Q: What does PBE+U give for LaCrSeO₆ in P3̄1c?
A: The conventional cell volume is 232.6 Å³ and the number of formula units Z is 2.